{"formula": "Au4Hf3", "sg": "I4/mmm, #139", "xc": "DFT-r2SCAN", "number of electrons outside the atoms per formula unit": 0.10}
{"formula": "ZnCaSr2N", "sg": "P4/mmm, #123", "xc": "r²SCAN+rVV10", "ρλ product along the least favorable axis [×10⁻¹⁶ Ω m²]": 60.2}
{"formula": "Al2CuCoRh2Ti2", "sg": "P-4m2, #115", "xc": "DFT-PBEsol", "average volume per atom [Å3/atom]": 13}
{"formula": "Al2InP3", "sg": "Imm2, #44", "xc": "SevenNet-0+D3(BJ) (machine-learned potential)", "elastic Debye temperature θD [K]": 368.6}
{"formula": "InBiF4", "sg": "C2/c, #15", "case": "at the lattice parameters of LuInF4", "xc": "PET-MAD-S 1.6 (machine-learned potential)", "softest optical mode frequency at q = 0 (negative if unstable) [cm^-1]": -73.98}
{"formula": "SmSnO", "sg": "P4/nmm", "case": "on the lattice of LuSnO", "xc": "PBEsol+SOC", "density of electronic states g(E) within roughly 0.2 eV on either side of the Fermi level [states/eV per atom]": 2.388, "largest single-site spin moment (m_max) [μ_B]": 5.086, "magnitude of the largest atomic orbital magnetic moment [μ_B]": 2.013}
{"formula": "BaSrNi2Zn2Si2Ge2", "sg": "C222", "case": "1 + 1 superlattice", "xc": "DFT-HSE06", "calculated energy gap [eV]": 0.0}
{"formula": "Ga2ZnPt4Fe", "sg": "P4/mmm, #123", "xc": "r²SCAN+SOC", "magnetocrystalline anisotropy energy per unit volume [MJ/m³]": 4.81, "magnetocrystalline anisotropy energy [meV per magnetic atom]": 3.5}